Computed values

formula  symmetry  functional  result
tetragonal Ag2AlBSe4  I-4  full matrix elements in PBEsol, on HSE06's bands  electron mobility from full matrix elements 640 cm²/(V s)
zinc-blende cuprous bromide  -  full matrix elements in PBEsol, on HSE06's bands  electron mobility from full matrix elements 220 cm²/(V s); hole mobility from full matrix elements 28 cm²/(V s)